At the r2SCAN+rVV10 level, In2Ba4Se2S5 in P4/mbm shows a S_vib(50 K) of 77 J/(mol K), a S_vib(100 K) of 203 J/(mol K), a S_vib(200 K) of 385 J/(mol K), a S_vib(298 K) of 504 J/(mol K), a S_vib(600 K) of 725 J/(mol K) and a S_vib(1000 K) of 889 J/(mol K).
According to r²SCAN, VTaC2 in R-3m has a S_vib(50 K) of 3.6 J/(mol K), a S_vib(100 K) of 17.2 J/(mol K), a S_vib(200 K) of 46.0 J/(mol K), a S_vib(298 K) of 71.6 J/(mol K), a S_vib(600 K) of 129.2 J/(mol K) and a S_vib(1000 K) of 177.2 J/(mol K).
According to r²SCAN, Ti2GaN in P63/mmc has a S_vib(50 K) of 4.4 J/(mol K), a S_vib(100 K) of 19.6 J/(mol K), a S_vib(200 K) of 54.8 J/(mol K), a S_vib(298 K) of 84.4 J/(mol K), a S_vib(600 K) of 146.0 J/(mol K) and a S_vib(1000 K) of 195.2 J/(mol K).
At the r²SCAN level, SrCu2Ge2 in I4/mmm shows a S_vib(50 K) of 21.0 J/(mol K), a S_vib(100 K) of 67.5 J/(mol K), a S_vib(200 K) of 139.0 J/(mol K), a S_vib(298 K) of 185.5 J/(mol K), a S_vib(600 K) of 271.0 J/(mol K) and a S_vib(1000 K) of 334.0 J/(mol K).
According to r²SCAN, stannite SnZnCu2Se4 has a S_vib(50 K) of 44.8 J/(mol K), a S_vib(100 K) of 119.2 J/(mol K), a S_vib(200 K) of 232.0 J/(mol K), a S_vib(298 K) of 306.4 J/(mol K), a S_vib(600 K) of 442.4 J/(mol K) and a S_vib(1000 K) of 544.0 J/(mol K).
At the r2SCAN+rVV10 level, TaAu3Te4 in P-43m shows a S_vib(50 K) of 84.0 J/(mol K), a S_vib(100 K) of 176.0 J/(mol K), a S_vib(200 K) of 298.4 J/(mol K), a S_vib(298 K) of 375.2 J/(mol K), a S_vib(600 K) of 512.0 J/(mol K) and a S_vib(1000 K) of 613.6 J/(mol K).
According to r2SCAN+rVV10, RbAuBr4 in P21/c has a S_vib(50 K) of 71.4 J/(mol K), a S_vib(100 K) of 144.0 J/(mol K), a S_vib(200 K) of 235.8 J/(mol K), a S_vib(298 K) of 292.8 J/(mol K), a S_vib(600 K) of 396.0 J/(mol K) and a S_vib(1000 K) of 472.2 J/(mol K).
According to r2SCAN+rVV10, Tl4HgI6 in P4/mnc has a S_vib(50 K) of 224 J/(mol K), a S_vib(100 K) of 392 J/(mol K), a S_vib(200 K) of 575 J/(mol K), a S_vib(298 K) of 683 J/(mol K), a S_vib(600 K) of 874 J/(mol K) and a S_vib(1000 K) of 1014 J/(mol K).
According to r²SCAN, Si3As4 in P-43m has a S_vib(50 K) of 18.2 J/(mol K), a S_vib(100 K) of 59.5 J/(mol K), a S_vib(200 K) of 136.5 J/(mol K), a S_vib(298 K) of 194.6 J/(mol K), a S_vib(600 K) of 308.7 J/(mol K) and a S_vib(1000 K) of 395.5 J/(mol K).
At the r2SCAN+rVV10 level, spinel MgY2Te4 shows a S_vib(50 K) of 51.1 J/(mol K), a S_vib(100 K) of 125.3 J/(mol K), a S_vib(200 K) of 228.9 J/(mol K), a S_vib(298 K) of 294.7 J/(mol K), a S_vib(600 K) of 415.1 J/(mol K) and a S_vib(1000 K) of 503.3 J/(mol K).
At the r²SCAN level, HfNd2S5 in Pnma shows a S_vib(50 K) of 23.2 J/(mol K), a S_vib(100 K) of 76.0 J/(mol K), a S_vib(200 K) of 173.6 J/(mol K), a S_vib(298 K) of 244.0 J/(mol K), a S_vib(600 K) of 377.6 J/(mol K) and a S_vib(1000 K) of 477.6 J/(mol K).
According to r²SCAN, V4Y3LaO16 in C222 has a S_vib(50 K) of 26 J/(mol K), a S_vib(100 K) of 115 J/(mol K), a S_vib(200 K) of 312 J/(mol K), a S_vib(298 K) of 475 J/(mol K), a S_vib(600 K) of 826 J/(mol K) and a S_vib(1000 K) of 1114 J/(mol K).
At the r2SCAN+U level, VCrF6 in R-3 shows a S_vib(50 K) of 7.2 J/(mol K), a S_vib(100 K) of 35.2 J/(mol K), a S_vib(200 K) of 102.4 J/(mol K), a S_vib(298 K) of 160.8 J/(mol K), a S_vib(600 K) of 284.0 J/(mol K) and a S_vib(1000 K) of 382.4 J/(mol K).
At the r2SCAN+U level, FeAs2O6 in C2/m shows a S_vib(50 K) of 5.4 J/(mol K), a S_vib(100 K) of 25.2 J/(mol K), a S_vib(200 K) of 79.2 J/(mol K), a S_vib(298 K) of 132.3 J/(mol K), a S_vib(600 K) of 258.3 J/(mol K) and a S_vib(1000 K) of 366.3 J/(mol K).
At the r²SCAN level, Y3RuO7 in C2221 shows a S_vib(50 K) of 13 J/(mol K), a S_vib(100 K) of 53 J/(mol K), a S_vib(200 K) of 143 J/(mol K), a S_vib(298 K) of 220 J/(mol K), a S_vib(600 K) of 387 J/(mol K) and a S_vib(1000 K) of 522 J/(mol K).
At the r²SCAN level, Ca2H3Br in P-3m1 shows a S_vib(50 K) of 12.0 J/(mol K), a S_vib(100 K) of 40.2 J/(mol K), a S_vib(200 K) of 85.8 J/(mol K), a S_vib(298 K) of 120.0 J/(mol K), a S_vib(600 K) of 197.4 J/(mol K) and a S_vib(1000 K) of 265.2 J/(mol K).
According to r²SCAN, Be2MgAs2 in P-3m1 has a S_vib(50 K) of 7.5 J/(mol K), a S_vib(100 K) of 32.0 J/(mol K), a S_vib(200 K) of 82.0 J/(mol K), a S_vib(298 K) of 121.5 J/(mol K), a S_vib(600 K) of 201.0 J/(mol K) and a S_vib(1000 K) of 263.0 J/(mol K).
At the r²SCAN level, SrNb4O6 in P4/mmm shows a S_vib(50 K) of 16 J/(mol K), a S_vib(100 K) of 63 J/(mol K), a S_vib(200 K) of 160 J/(mol K), a S_vib(298 K) of 240 J/(mol K), a S_vib(600 K) of 409 J/(mol K) and a S_vib(1000 K) of 544 J/(mol K).
At the r²SCAN level, Zn3Se2S in Cc shows a S_vib(50 K) of 24.0 J/(mol K), a S_vib(100 K) of 70.2 J/(mol K), a S_vib(200 K) of 148.2 J/(mol K), a S_vib(298 K) of 202.2 J/(mol K), a S_vib(600 K) of 303.0 J/(mol K) and a S_vib(1000 K) of 378.6 J/(mol K).
According to r²SCAN, γ-Ge3N4 in Fd-3m has a S_vib(50 K) of 2.1 J/(mol K), a S_vib(100 K) of 14.7 J/(mol K), a S_vib(200 K) of 53.2 J/(mol K), a S_vib(298 K) of 93.1 J/(mol K), a S_vib(600 K) of 189.7 J/(mol K) and a S_vib(1000 K) of 272.3 J/(mol K). In experiments on Ge3N4 (phase not stated), the standard entropy is 155 J/(mol K).
At the r2SCAN+rVV10 level, SiNF in Pmn2_1 shows a S_vib(50 K) of 2.1 J/(mol K), a S_vib(100 K) of 9.0 J/(mol K), a S_vib(200 K) of 25.8 J/(mol K), a S_vib(298 K) of 41.4 J/(mol K), a S_vib(600 K) of 79.8 J/(mol K) and a S_vib(1000 K) of 114.0 J/(mol K).
At the r2SCAN+rVV10 level, orthorhombic K3SbS4 shows a S_vib(50 K) of 43.2 J/(mol K), a S_vib(100 K) of 112.8 J/(mol K), a S_vib(200 K) of 220.0 J/(mol K), a S_vib(298 K) of 291.2 J/(mol K), a S_vib(600 K) of 425.6 J/(mol K) and a S_vib(1000 K) of 526.4 J/(mol K).
At the r²SCAN level, Mg4BaSi3 in P4/mmm shows a S_vib(50 K) of 14.4 J/(mol K), a S_vib(100 K) of 60.0 J/(mol K), a S_vib(200 K) of 153.6 J/(mol K), a S_vib(298 K) of 222.4 J/(mol K), a S_vib(600 K) of 355.2 J/(mol K) and a S_vib(1000 K) of 456.0 J/(mol K).
According to r²SCAN, ZnMoO4 in P-1 has a S_vib(50 K) of 12.6 J/(mol K), a S_vib(100 K) of 40.2 J/(mol K), a S_vib(200 K) of 93.0 J/(mol K), a S_vib(298 K) of 134.4 J/(mol K), a S_vib(600 K) of 222.6 J/(mol K) and a S_vib(1000 K) of 294.6 J/(mol K). When it is measured, the standard entropy is 133.72 J/(mol K).